Crystal; Space group; Functional; Result
MgVF6; P-1; r²SCAN+U; "modulus of rigidity 33.1 GPa; modulus of elasticity in tension 66.6 GPa; ν 0.00; theoretical density 3.15 g/cm^3; bulk modulus 17.4 GPa; universal anisotropy 3.1"
Fe3NS2; Cmc21; r²SCAN; "modulus of rigidity 29 GPa; modulus of elasticity in tension 78 GPa"
Ge2O8PaY; I-4m2, No. 119; r²SCAN; "modulus of rigidity 67.3 GPa; modulus of elasticity in tension 179 GPa; ν 0.33; theoretical density 6.23 g/cm^3; bulk modulus 175 GPa; universal anisotropy 1.7"
Pt3Th; Pm-3m, No. 221; r²SCAN; "modulus of rigidity 43 GPa; modulus of elasticity in tension 119 GPa"
Pd5SnTi; P4/mmm, No. 123; r²SCAN; "modulus of rigidity 65.3 GPa; modulus of elasticity in tension 172 GPa; ν 0.32; theoretical density 9.99 g/cm^3; bulk modulus 159 GPa; universal anisotropy 0.55"
Nb5B6; Cmmm; r²SCAN; "modulus of rigidity 213.5 GPa; modulus of elasticity in tension 511 GPa"
Mg3Y4Zn; P4/mmm, No. 123; r²SCAN; "modulus of rigidity 29.0 GPa; modulus of elasticity in tension 72.3 GPa; ν 0.25; theoretical density 3.88 g/cm^3; bulk modulus 47.5 GPa; universal anisotropy 1.9"
IrY5; C2/m, No. 12; r²SCAN; "modulus of rigidity 29.8 GPa; modulus of elasticity in tension 74.2 GPa; ν 0.25; theoretical density 6.05 g/cm^3; bulk modulus 47.3 GPa; universal anisotropy 0.37"
C2TaV; R-3m, No. 166; r²SCAN; "modulus of rigidity 223 GPa; modulus of elasticity in tension 533 GPa; ν 0.19; theoretical density 10.5 g/cm^3; bulk modulus 291 GPa; universal anisotropy 0.03"
NbAl2; Cmmm; r²SCAN; "modulus of rigidity 88.2 GPa; modulus of elasticity in tension 218 GPa; ν 0.23; theoretical density 5.05 g/cm^3; bulk modulus 136 GPa; universal anisotropy 0.21"
Nb4B3C2; Cmcm; r²SCAN; "modulus of rigidity 208 GPa; modulus of elasticity in tension 505 GPa; ν 0.21; theoretical density 7.42 g/cm^3; bulk modulus 295 GPa; universal anisotropy 0.11"
Li2Se; I4_1md, No. 109; r²SCAN; "modulus of rigidity 12 GPa; modulus of elasticity in tension 30 GPa"
Al3Sc3Zn; Imm2, No. 44; r²SCAN; "modulus of rigidity 61.4 GPa; modulus of elasticity in tension 148 GPa; ν 0.20; theoretical density 3.50 g/cm^3; bulk modulus 81.1 GPa; universal anisotropy 0.42"
PSiZn; C2/m, No. 12; r²SCAN; "modulus of rigidity 39.4 GPa; modulus of elasticity in tension 99.5 GPa; ν 0.26; theoretical density 3.61 g/cm^3; bulk modulus 66.0 GPa; universal anisotropy 2.7"
FeRu4Ta5; P4/mmm, No. 123; r²SCAN; "modulus of rigidity 90.3 GPa; modulus of elasticity in tension 242 GPa; ν 0.34; theoretical density 14.6 g/cm^3; bulk modulus 250 GPa; universal anisotropy 0.14"
MgPd2Sb; Fm-3m, No. 225; r²SCAN; "modulus of rigidity 30.7 GPa; modulus of elasticity in tension 84.7 GPa; ν 0.38; theoretical density 8.72 g/cm^3; bulk modulus 119 GPa; universal anisotropy 2.8"